Computed values

| crystal | symmetry | system | theory | result |
|---|---|---|---|---|
| nickel | #225 | - | r2SCAN | ε″ (interband, 0.5 eV) 30; ε″ (interband, 0.75 eV) 26; ε″ (interband, 1 eV) 24; ε″ (interband, 1.25 eV) 34; ε″ (interband, 1.5 eV) 28; ε″ (interband, 2 eV) 22 |
| SrAu6Ga2 | #12 | - | r2SCAN | real permittivity ε′ at 633 nm -13; ε″(633 nm) 16 |
| Rb2Re3S6 | #15 | - | r2SCAN | energy above the convex hull 0.0 meV per atom; E_coh per atom 4.75 eV atom⁻¹; mass per unit volume 6.05 g/cm³; formation enthalpy with spin-orbit coupling -0.918 eV atom⁻¹ |
| YV6Ge6 | #71 | - | r2SCAN | unscreened Drude ħω_p 2.43 eV; unscreened plasma energy (minimum over polarisation directions) 1.93 eV; energy of the lowest plasmon mode 18.90 eV; solar absorptance α_s (opaque) 47 %; luminous transmittance of a 10 nm thick film 28 %; width of the photon-energy range with hyperbolic dispersion 0.00 eV |
| O3-NaRhO2 | #166 | free carriers (electrons) | r2SCAN+SOC | Seebeck coefficient at 300 K and a carrier concentration of 1e+18 cm⁻³ -645 μV/K; Seebeck coefficient at 300 K and a carrier concentration of 1e+19 cm⁻³ -447 μV/K; Seebeck coefficient at 300 K and a carrier concentration of 1e+20 cm⁻³ -254 μV/K; Seebeck coefficient at 300 K and a carrier concentration of 1e+21 cm⁻³ -95 μV/K |
| Cu2BS3 | #9 | - | r2SCAN | average self-force constant of Cu 99 N/m; average self-force constant of B 203 N/m; average self-force constant of S 202 N/m |
| Mg5Pd4Ga | #123 | - | r2SCAN | real permittivity ε′ at 633 nm -15; ε″(633 nm) 12 |
| Y4AgTe3 | #65 | - | r2SCAN+rVV10 | average Bader volume per Ag atom 37.0 Å3; average Bader volume per Y atom 17.2 Å3; average Bader volume per Te atom 40.4 Å3 |